Computed values

Task: estimate the r2SCAN+rVV10 result for monoclinic WTaS₄ (No. 8).
Answer: unit cell volume (Z = 4) 449.1 Å³